DFT results

SevenNet-0 (machine-learned potential) run on TiRuBi2O8 in Amm2 finished: unit cell volume = 325.8 Å³, number of atoms in the cell = 24